First-principles data

tetragonal WO₃ in P4/nmm, tetragonal; Boltzmann transport at a constant relaxation time (r²SCAN's bands fitted to HSE06's, with spin-orbit coupling); n-type PF_max (600 K, τ = 10 fs) 28.0 μW/(cm K²); peak thermoelectric power factor (PF) for electrons along the most favorable axis at 600 K with a constant relaxation time of 10 fs 42.1 μW/(cm K²); p-type power factor maximised over carrier concentration at 600 K for a 10 fs scattering time 30.4 μW/(cm K²); maximum p-type power factor along the best axis at 600 K (τ = 10 fs) 45.2 μW/(cm K²); inertial (conductivity) effective mass at 10²¹ electrons/cm³ and 600 K 0.37 mₑ; Seebeck coefficient at 600 K and an electron concentration of 10²¹ cm⁻³ in the constant relaxation time approximation -30 μV K⁻¹